Simulation summary

ordered In0.6Ga0.4N in Imm2, #44 by GGA-PBEsol -> wavenumber of the lowest-lying optical phonon at the Brillouin zone centre (negative if imaginary) 81.05 cm-1, orientation-averaged phonon thermal conductivity at 300 K 57.62 W/mK, κl,avg (300 K, no isotope scattering) 59.81 W/mK
SrTiH4 in R-3m, #166 by GGA-PBEsol -> wavenumber of the lowest-lying optical phonon at the Brillouin zone centre (negative if imaginary) 125.4 cm-1